{"compound": "SrGeOsO5", "space_group": "C2/c", "method": "r2SCAN", "density [g/cm³]": 6.87, "energy above competing phases [meV/atom]": 34, "cohesive energy [eV/atom]": 5.44}